Computed values

## beta-GaS (P63/mmc), sheet, 3 layers
DFT-LDA results
cleavage energy: 0.14 J/m²

## β-magnesium chloride, sheet, N = 4 layers
PBE+D3 results
cleavage energy: 0.23 J/m²